AgSnGaF6 (P312)
functional: GGA-PBEsol
elastic constant C11: 92.12 GPa
elastic constant C12: 84.99 GPa
elastic constant C13: 51.47 GPa
elastic constant C33: 61.44 GPa
elastic constant C44: 20.79 GPa

tetragonal sodium tetrahydridoborate (P42/nmc)
functional: vdW-DF3-opt2
remark: in the model cell's axes, which needn't be the real crystal's
elastic constant C11: 44.3 GPa
elastic constant C12: 9.1 GPa
elastic constant C13: 11.7 GPa
elastic constant C33: 49.3 GPa
elastic constant C44: 9.5 GPa
elastic constant C66: 9.4 GPa

MgCrSi4O10 (P4/ncc)
functional: HSE06 hybrid DFT
remark: doubtful: the cell is unstable against strain in DFT
elastic constant C11: 231.7 GPa
elastic constant C12: 92.25 GPa
elastic constant C13: 58.60 GPa
elastic constant C33: 176.8 GPa
elastic constant C44: -3.20 GPa

CsCdCoH6 (P312)
functional: PET-OMat-S (machine-learned potential)
elastic constant C11: 61.04 GPa
elastic constant C12: 33.41 GPa
elastic constant C13: 13.09 GPa
elastic constant C33: 44.95 GPa
elastic constant C44: -4.28 GPa

MoAl2 (P6422)
functional: MACE-MPA-0 (machine-learned potential)
remark: doubtful: the cell is unstable against strain in DFT
elastic constant C11: 268.2 GPa
elastic constant C12: 130.2 GPa
elastic constant C13: 95.76 GPa
elastic constant C33: 309.0 GPa
elastic constant C44: -31.91 GPa

Ag3PrBi2 (P-3m1)
functional: MACE-MPA-0 (machine-learned potential)
elastic constant C11: 88.03 GPa
elastic constant C12: 50.39 GPa
elastic constant C13: 38.65 GPa
elastic constant C33: 79.40 GPa
elastic constant C44: 4.37 GPa

MoNi (P4/nmm)
functional: PET-OMat-S (machine-learned potential)
remark: doubtful: the cell is unstable against strain in DFT
elastic constant C11: 264.9 GPa
elastic constant C12: 225.4 GPa
elastic constant C13: 153.3 GPa
elastic constant C33: 368.6 GPa
elastic constant C44: -514.0 GPa

KCsO (P4/nmm)
functional: DFT-LDA
remark: doubtful: the cell is unstable against strain in DFT
elastic constant C11: 33.92 GPa
elastic constant C12: 19.24 GPa
elastic constant C13: 19.22 GPa
elastic constant C33: 47.04 GPa
elastic constant C44: -341.6 GPa

YAsSb (P4/nmm)
functional: PET-OMat-S (machine-learned potential)
elastic constant C11: 120.4 GPa
elastic constant C12: 75.72 GPa
elastic constant C13: 30.14 GPa
elastic constant C33: 106.3 GPa
elastic constant C44: -6.27 GPa
maximum phonon frequency at Γ (simulation cell): 162.0 1/cm

Re4Fe2PdNi3 (P4mm)
functional: MACE-MPA-0 (machine-learned potential)
elastic constant C11: 213.2 GPa
elastic constant C12: 278.8 GPa
elastic constant C13: 217.6 GPa
elastic constant C33: 330.5 GPa
elastic constant C44: 133.0 GPa

cubic Cs2KMnF6
functional: DFT-LDA
remark: in the listed cell's axes, as a mean over any domains of the calculated I4/mmm structure
elastic constant C11: 93.7 GPa
elastic constant C12: 26.8 GPa
elastic constant C13: 26.8 GPa
elastic constant C33: 93.7 GPa
elastic constant C44: 16.0 GPa
elastic constant C66: 16.0 GPa

ordered Mg1.5Zn0.5SnO4 (P-3m1)
functional: GGA-PBEsol
remark: doubtful: the cell is unstable against strain in DFT
elastic constant C11: 147.4 GPa
elastic constant C12: 94.64 GPa
elastic constant C13: 60.43 GPa
elastic constant C33: 298.5 GPa
elastic constant C44: 15.94 GPa